Simulation summary

Calculations on Al4Ir3Pt (space group R-3m) with DFT-r2SCAN yield a volume of the unit cell (hexagonal axes, Z = 3) of 328.8 Å³.
With DFT-r2SCAN, we obtain for Ca26KO27 (space group Fm-3m) a conventional cell volume of 3009 Å³ and a number of formula units Z of 4.
With DFT-r2SCAN, we obtain for In2SrY2 (space group P4/mbm) a cell volume of 309.7 Å³ and a number of formula units Z of 2.
Calculations on Be3Cu2Os (space group P4/mmm) with DFT-r2SCAN yield a volume of the unit cell (6 atoms) of 60.54 Å³.